First-principles data

Formula	Space group	Functional	Volume of the unit cell (12 atoms) [Å³]
TiRuO4	P-421m	DFT-LDA	121.5